DFT results

Crystal & Symmetry & System & Method & Remark & Surface energy [J/m2] \\
\hline
(100) BaZn$_{2}$Si$_{2}$ surface & No. 139 & 4.4-Å-thick slab & HISS+SOC & doubtful: it includes the strain energy of another functional's geometry & 0.84 \\